Computed values

DFT (r2SCAN) gives C16 NiZr2 an electron occupation of the 4d subshell per zirconium atom of 3.2, a centroid of the occupied Zr 4d PDOS (EF = 0) of -1.59 eV, an electron occupation of the 3d subshell per nickel atom of 8.8 and a centroid of the occupied Ni 3d PDOS (EF = 0) of -2.36 eV.